Calculated properties

[DFT (PBEsol)] Al₃CuIr₄ [Pmmm, no. 47]: unit-cell volume = 105.4 Å³, number of formula units Z = 1, volume per atom = 13.18 Å³
[HSE06 hybrid DFT] YIr3AlB [P63/mmc]: volume of the conventional unit cell (12 atoms) = 181.4 Å³
[DFT (PBE)] AlFeBi₂O₆ [R3, no. 146]: cell volume (hexagonal axes) = 368.4 Å³, number of formula units Z = 3
[PET-MAD-S 1.6 (machine-learned potential)] LiF: unit-cell volume (8 atoms) = 64.26 Å³, volume per atom = 8.032 Å³
[r2SCAN meta-GGA] ZnCd₂PbSe₄ [Cm, no. 8]: unit cell volume = 462.5 Å³, number of atoms in the cell = 16
[r2SCAN+SOC] SnNbTiHf [P4mm, no. 99]: cell volume V = 77.92 Å³, number of formula units Z = 1, volume per atom = 19.48 Å³
[DFT (PBEsol)] GeZnO₂ [R-3m, no. 166]: volume of the conventional unit cell (hexagonal axes, 24 atoms) = 271.1 Å³
[r2SCAN+rVV10] InNa₃Br₆ [P-31c, no. 163]: unit-cell volume (Z = 2) = 586.8 Å³
[PBE+D3(BJ)] ZnO: unit cell volume (Z = 2) = 48.37 Å³, volume per atom = 12.09 Å³
[revPBE+D3] Ni₂YB₂C [I4/mmm, no. 139]: volume of the unit cell (12 atoms) = 126.2 Å³
[r2SCAN+rVV10] TaKCl₆ [P4/n, no. 85]: cell volume (Z = 2) = 458.6 Å³
[DFT (PBEsol)] RuSi [C2/m]: unit cell volume (Z = 4) = 116.4 Å³, volume per atom = 14.54 Å³
[DFT-LDA] MgCaTe2 [P4/mmm]: volume of the conventional unit cell = 112.7 Å³, number of atoms in the cell = 4
[Stillinger-Weber (force field)] Zn₄S₃Se [Pm, no. 6]: cell volume V = 165.9 Å³, number of atoms in the cell = 8
[DFT (PBEsol)] Rb₄O₈ICl₃ [Imm2, no. 44]: unit cell volume = 647.2 Å³, number of atoms in the cell = 32, volume per atom = 20.23 Å³
[HSE06 hybrid DFT] AlNdCaO₄ [P4/nmm, no. 129]: cell volume V (14 atoms) = 165.1 Å³
[r2SCAN meta-GGA] AuPt₂Mg₃H₃ [Pmmm, no. 47]: unit-cell volume (Z = 1) = 109.7 Å³
[r2SCAN meta-GGA] SnVRh₂ [I4/mmm, no. 139]: volume of the conventional unit cell (Z = 2) = 121.8 Å³
[r2SCAN meta-GGA] MnNaAs [P4/nmm, no. 129]: cell volume = 122.5 Å³, number of atoms in the cell = 6, volume per atom = 20.42 Å³
[DFT (PBE)] InGd₂Ge₂ [P4/mbm, no. 127]: unit cell volume = 237.7 Å³, number of atoms in the cell = 10
[r2SCAN meta-GGA] Sn₅Ru₁₀Ta₂TiLu₂ [I4/mmm, no. 139]: unit cell volume (Z = 2) = 649.6 Å³
[r2SCAN+rVV10] InBiCaCl₆ [P-31c, no. 163]: unit cell volume = 568.1 Å³, number of formula units Z = 2, volume per atom = 31.56 Å³
[B3LYP] beta-AlLi: unit cell volume = 258.1 Å³, number of atoms in the cell = 16, volume per atom = 16.13 Å³
[r2SCAN meta-GGA] V₃TiS₈ [Immm, no. 71]: cell volume = 430.6 Å³, number of atoms in the cell = 24
[DFT (PBEsol)] InRh₂Nb₂Sb [I-42d, no. 122]: cell volume V (Z = 4) = 459.5 Å³
[r2SCAN+rVV10] PbNi₆La₁₂ [Im-3, no. 204]: unit cell volume = 1055 Å³, number of atoms in the cell = 38
[r2SCAN+U] V₃Sr₂O₉ [Cc, no. 9]: unit cell volume = 740.9 Å³, number of atoms in the cell = 56
[DFT (PBEsol)] Si₅Sn [I-4m2, no. 119]: volume of the unit cell (Z = 2) = 265.2 Å³, volume per atom = 22.10 Å³
[DFT (PBEsol)] Al3P2As [P3m1]: unit cell volume (6 atoms) = 127.5 Å³
[DFT (PBEsol)] CdBaF₄ [R-3m, no. 166]: cell volume (hexagonal axes) = 292.5 Å³, number of atoms in the cell = 18, volume per atom = 16.25 Å³
[optB86b-vdW] Ir₂Fe [P-3m1, no. 164]: volume of the unit cell (3 atoms) = 40.49 Å³
[SevenNet-0 (machine-learned potential)] Ti₄HfN₅ [I4/mmm, no. 139]: unit cell volume = 202.3 Å³, number of formula units Z = 2